DFT results

Rh2Fe3 in C2/m, No. 12; r²SCAN; on-site magnetic moment m_Rh 1.03 μ_B
AlMgCe3S7 in P6_3, No. 173; r²SCAN; on-site magnetic moment m_Ce 0.99 μ_B
Rh2NbIn in Fm-3m; r²SCAN; on-site magnetic moment m_Rh 0.40 μ_B; on-site magnetic moment m_Nb 0.24 μ_B
VFrTe2 in C2/c, No. 15; r2SCAN+rVV10; on-site magnetic moment m_V 1.98 μ_B; on-site magnetic moment m_Te -0.10 μ_B